Calculated properties

Q: What does r²SCAN+rVV10 give for Sb$_2$As$_2$O$_3$Cl$_6$ in P-4?
A: The unit cell volume is 705.1 Å³, the number of atoms in the cell is 26 and the volume per atom is 27.12 Å³.

Q: What does r²SCAN+rVV10 give for rhombohedral K2Sn2O3 in R-3m?
A: The unit cell volume (hexagonal axes) is 435.8 Å³, the number of atoms in the cell is 21 and the volume per atom is 20.75 Å³.

Task: estimate the PBEsol result for CsK$_3$Au$_2$Bi$_2$ in Pm.
Answer: volume of the conventional unit cell 291.3 Å³ and number of formula units Z 1

Q: What does r2SCAN give for Pd8Bi2Sb in Immm?
A: The unit cell volume (Z = 2) is 392.5 Å³.

Task: estimate the PBEsol, at 300 K with vibrations, on the crystal relaxed again in that result for scheelite-type PbWO$_4$ in I4$_1$/a.
Answer: unit cell volume (24 atoms) 361.4 Å³

Task: estimate the PBEsol result for CaNbO$_4$ in P-1.
Answer: cell volume V 167.8 Å³ and number of formula units Z 2

Q: What does SCAN give for CsPN2 in Fd-3m?
A: The unit cell volume is 439.8 Å³ and the number of formula units Z is 8.

Task: estimate the r2SCAN result for SrAl$_2$O$_4$ in Pnma.
Answer: unit cell volume (28 atoms) 283.9 Å³ and volume per atom 10.14 Å³

Task: estimate the MACE-MPA-0 (machine-learned potential) result for BaMnP$_2$Se$_8$ in P-3.
Answer: cell volume (12 atoms) 305.8 Å³

Q: What does r2SCAN give for MgNiIrIn in F-43m?
A: The cell volume is 244.2 Å³, the number of atoms in the cell is 16 and the volume per atom is 15.26 Å³.

Task: estimate the r2SCAN result for chalcopyrite CdGeP2 in I-42d.
Answer: cell volume V 359.6 Å³ and number of formula units Z 4

Q: What does PBEsol give for CuZnO$_2$ in Pmma?
A: The unit cell volume (Z = 2) is 101.9 Å³.

Q: What does GFN1-xTB (tight binding) give for hcp Ag?
A: The volume of the unit cell (2 atoms) is 37.86 Å³ and the volume per atom is 18.93 Å³.

Task: estimate the PET-MAD-S 1.6 (machine-learned potential) result for Sc$_2$InN$_3$ in C2/m.
Answer: conventional cell volume (24 atoms) 282.3 Å³

Task: estimate the r²SCAN-L result for LaYAgAl in P4mm.
Answer: unit cell volume 102.0 Å³ and number of atoms in the cell 4

Q: What does r2SCAN give for KIr$_2$PtGa$_4$ in P4/mmm?
A: The unit cell volume is 148.4 Å³ and the number of atoms in the cell is 8.

Task: estimate the EAM (force field) result for WMo$_3$ in P2/m.
Answer: unit cell volume 63.00 Å³ and number of formula units Z 1

Q: What does rSCAN give for InGaAl2N4 in R3m?
A: The volume of the conventional unit cell (hexagonal axes) is 284.8 Å³ and the number of formula units Z is 3.

Q: What does AM05 give for SrIr$_2$In$_2$ in I4/mmm?
A: The cell volume is 220.6 Å³ and the number of atoms in the cell is 10.

Task: estimate the r2SCAN result for TiNiSi in F-43m.
Answer: unit cell volume (12 atoms) 170.1 Å³ and volume per atom 14.18 Å³

Q: What does PBEsol+U give for CaTa$_2$O$_6$ in C2/m?
A: The cell volume V is 245.8 Å³ and the number of formula units Z is 2.

Q: What does r2SCAN give for Mo$_4$B in P4/mmm?
A: The unit-cell volume is 71.10 Å³ and the number of atoms in the cell is 5.

Task: estimate the HISS result for Cd$_2$SiO$_4$ in Pbam.
Answer: volume of the unit cell (14 atoms) 147.8 Å³ and volume per atom 10.56 Å³

Task: estimate the PET-MAD-S 1.6 (machine-learned potential) result for Zr$_2$CSi in Pmmn.
Answer: cell volume 129.3 Å³, number of formula units Z 2 and volume per atom 16.16 Å³

Q: What does r2SCAN give for La$_4$ZnAg$_2$In in R-3m?
A: The volume of the conventional unit cell (hexagonal axes, 24 atoms) is 680.6 Å³.

Task: estimate the r2SCAN result for Na$_2$(BF$_4$)F in I-42m.
Answer: unit-cell volume (32 atoms) 416.0 Å³ and volume per atom 13.00 Å³

Q: What does PBEsol give for D022 NbGa$_3$?
A: The volume of the unit cell is 123.4 Å³ and the number of formula units Z is 2.

Task: estimate the MACE-MPA-0 (machine-learned potential) result for Ca$_2$CuO$_2$Cl$_2$ in I4/mmm.
Answer: volume of the unit cell (Z = 2) 237.2 Å³ and volume per atom 16.94 Å³

Q: What does PET-OMat-S (machine-learned potential) give for Na$_2$MoF$_6$ in P-31m?
A: The unit cell volume (Z = 1) is 128.0 Å³ and the volume per atom is 14.22 Å³.

Q: What does HSE06 give for AgBi$_4$ReO$_{10}$ in P-1?
A: The unit cell volume (16 atoms) is 234.4 Å³.

Q: What does r2SCAN give for Heusler Rh$_2$MnPb?
A: The cell volume V (16 atoms) is 257.6 Å³.

Task: estimate the LDA result for TiO$_2$ in I-42d.
Answer: unit-cell volume (12 atoms) 283.1 Å³